DFT results

| crystal | symmetry | system | functional | result |
|---|---|---|---|---|
| Mg2NiF6 | P42/mnm | - | r2SCAN+U | mean force-constant self-term for Mg 197 N/m; mean force-constant self-term for Ni 241 N/m; mean force-constant self-term for F 130 N/m |
| intermetallic VCrFeGa | F-43m | indium substitutional on gallium, 1 in 8 | PBEsol+DMFT | highest long-lived on-site d-electron moment in the paramagnetic (PM) phase 1.721 μB; highest instantaneous on-site magnetic moment of the d electrons 2.558 μB |